Calculations on CrAl2 (P6/mmm) with PBEsol+DMFT yield a Sommerfeld parameter γ of 10.302 mJ/(mol K²).

With PBEsol+DMFT, we obtain for Ba2CuPd5O8 (P-4m2) a Sommerfeld parameter γ of 12.29 mJ/(mol K²).

With r²SCAN, we obtain for CaGaSi (I41md) an energy above the hull (EAH) of 24 meV/atom, a cohesive energy E_c of 3.71 eV/atom, a density of states at the Fermi level of 0.35 per eV per atom, a Sommerfeld constant without mass enhancement of 2.46 mJ/(mol K²) and a density ρ of 3.61 g/cc. As measured, CaGaSi (phase not stated) has a Sommerfeld coefficient of 3.9 mJ/(mol K²).

Calculations on a thin film exposing the (10-10) face of FeGa2Al6 (thickness t ≈ 12 Å (ordered-cell indices), Tl substitution at the outermost Al sites) with PBEsol+DMFT yield a Sommerfeld parameter γ of 13.032 mJ/(mol K²).